Q: What does GGA-PBEsol give for hexagonal Pt2Si (diplatinum silicide) [P63/mmc] (remark: doubtful: it relaxed to a cell whose proportions differ from the given one's by over 8%)?
A: The cell volume V is 87.18 Å³ and the number of atoms in the cell is 6.

Q: What does r²SCAN+rVV10 give for Ba4O3Cl2 [P-62m]?
A: The cell volume V is 211.3 Å³ and the number of atoms in the cell is 9.